Computed values

ScInGa2Al2N6 (space group No. 8); DFT-r2SCAN; unit cell volume (24 atoms): 293.5 Å³; volume per atom: 12.23 Å³